With DFT-r2SCAN, we obtain for Ca$_{8}$Zn$_{2}$Al in Immm an intensity reflection coefficient at 450 nm of 54 %, an intensity reflection coefficient at 550 nm of 56 %, an intensity reflection coefficient at 633 nm of 67 % and an intensity reflection coefficient at 650 nm of 68 %. With DFT-HSE06, we obtain for lithium manganese(III) oxide in Pmmn a computed minimum direct band gap of 3.41 eV. Calculations on Ba6Sr3Mg in P21/m with DFT-r2SCAN (remark: metallic, and in good metals electrons carry most of the heat) yield a ratio of bulk to shear moduli (K/G) of 1.76, a longitudinal sound velocity of 2.35 km/s, a transverse sound velocity of 1.34 km/s, a mean acoustic wave velocity of 1.49 km/s, a T$_{D}$ of 115 K and a glass limit of κ$_{lat}$ of 0.19 W m⁻¹ K⁻¹. Calculations on Hg$_{3}$Sb$_{2}$Br$_{2}$ in P$\bar{1}$ with r2SCAN+rVV10 shifted to the HSE06 gap yield a computed absorption onset relative to the band gap of 0.84 eV, a direct optical absorption onset E$_{onset}$ at 10 μm⁻¹ of 1.44 eV, a direct optical absorption coefficient α at λ = 589 nm of 36 per μm and a photovoltaic efficiency limit of a 0.5 μm film from direct optical transitions of 5.2 %. With DFT-HSE06, we obtain for interstitial F in amorphous SnO2 (mean over sites) (remark: this method missed its lab check; a learned potential made the glass; often inside a band) a vertical charge transition level above the VBM, charge 0 to -1 of 3.00 eV and a vertical transition level (0 → -1), depth below the conduction band minimum of -0.71 eV. Calculations on Sn3W(PO4)6 in R3 with r2SCAN+rVV10 yield a mean atomic volume of 13.5 A^3/atom. With DFT-r2SCAN, we obtain for Sc$_{2}$Pt$_{6}$B in R$\bar{3}$m an intensity reflection coefficient at 450 nm of 58 %, an intensity reflection coefficient at 550 nm of 57 %, an intensity reflection coefficient at 633 nm of 60 % and an intensity reflection coefficient at 650 nm of 60 %. With DFT-r2SCAN, we obtain for Sr$_{11}$Ca$_{3}$ in Immm a DOS(E$_{F}$) of 0.86 per eV per atom. Calculations on gallium vanadate in C2/m with DFT-r2SCAN yield an E$_{f}$ of -2.29 eV per atom. Calculations on Ca3BiO6 in R-3 with DFT-r2SCAN yield a K$_{0}$ of 96 GPa. Calculations on BaPt$_{2}$Zn$_{4}$ in I4/mmm with DFT-PBEsol yield a second-order elastic constant C$_{33}$ of 260.7 GPa, a second-order elastic constant C$_{44}$ of 33.90 GPa, a VRH Poisson's ratio of 0.331, a v$_{L}$ (polycrystal) of 3.926 km/s, a transverse acoustic velocity v$_{T}$ in polycrystalline form of 1.974 km/s and a Debye temperature derived from elastic moduli of 256.1 K. Calculations on Sc$_{2}$HfZrP$_{4}$ in P2/m with DFT-r2SCAN yield a second-order elastic constant C$_{46}$ of 29.9 GPa. Calculations on the 99Ru Mössbauer effect in Nb$_{2}$Ru$_{3}$Al in Cmmm with DFT-r2SCAN yield an average Mössbauer isomer shift (IS) referenced to ruthenium metal of -0.15 mm/s. With DFT-r2SCAN, we obtain for Cs$_{2}$WO$_{2}$F$_{4}$ in C2/c a computed band gap of 4.57 eV. With r2SCAN+U, we obtain for Cu$_{3}$CdMnAsO$_{6}$ in C2 a maximum magnetic moment on an individual atom of 4.26 μB, a saturation magnetization of 0.00 T and a magnetic energy difference ΔE = E$_{other}$ − E$_{FM}$ (lowest-energy other order) of -1 meV per magnetic atom. Calculations on Tl2Ba2Ca3Cu4O12 in I4/mmm with DFT-r2SCAN yield a logarithmic derivative of the magnetic moment with respect to volume of 0.95 and a K of 104 GPa. With DFT-PBEsol, we obtain for ZrNiGe$_{2}$ in P4/nmm (remark: doubtful) an average DOS within approximately ±0.2 eV of the Fermi level of 0.634 states/eV per atom. With r2SCAN+rVV10, we obtain for Cs$_{2}$RbPa$_{3}$S$_{8}$ in P1 an E$_{f}$ of -1.74 eV per atom. Calculations on YHf$_{2}$Ga$_{2}$ in P4/mbm with DFT-r2SCAN yield an electric field gradient V$_{zz}$ at Ga of 5.42 ×10²¹ V/m², an asymmetry parameter η of the Ga EFG tensor of 0.59, an unsigned quadrupole coupling constant (QCC) of Ga of 22.4 MHz and a max. NQR freq. (Ga) of 11.8 MHz. With r2SCAN with hybrid band edges, we obtain for amorphous Ti0.8Hf0.2O2 on monolayer WS2 (remark: a learned potential made the glass; this method failed its lab check) a hole barrier from WS$_{2}$ into Ti$_{0.8}$Hf$_{0.2}$O$_{2}$ of 2.522 eV. With r2SCAN+rVV10, we obtain for Rb$_{2}$Tl$_{3}$InBr$_{6}$ in C2/m a rubidium 4p occupation number per atom of 6.0, a centre of gravity of the occupied Rb 4p states with respect to the top of the valence band of -10.32 eV, a thallium 6s occupation number per atom of 2.0, a centre of gravity of the occupied Tl 6s states with respect to the top of the valence band of -4.14 eV, a thallium 6p occupation number per atom of 0.8 and an indium 5s occupation number per atom of 1.9. With DFT-r2SCAN, we obtain for ZnGaAlSe$_{4}$ in I$\bar{4}$ (for T = 600 K) a median mean free path of heat-carrying phonons of 57 nm, a median velocity of the phonons responsible for heat conduction of 2.2 km/s and a thermal-conductivity-weighted median phonon lifetime of 23 ps. Calculations on LaPdGaN in P4/nmm with HSE12 yield an average DOS within approximately ±0.4 eV of the Fermi level of 0.257 states/eV per atom. Calculations on MgAgAlTe$_{3}$ in Cm with PET-MAD-S 1.6 (machine-learned potential) yield a VRH shear modulus G of 14.85 GPa, an E$_{VRH}$ of 39.84 GPa, a VRH Poisson's ratio of 0.341, a v$_{L}$ (polycrystal) of 3.609 km/s, a transverse acoustic velocity v$_{T}$ in polycrystalline form of 1.772 km/s and a Debye temperature derived from elastic moduli of 187.2 K.